Simulation summary

compound; symmetry; functional; unit cell volume [Å³]; number of formula units Z; volume per atom [Å³]
sodium zirconium iridium silicide (NaZrIr5Si2); #123; r2SCAN; 144.4; 1; 16.04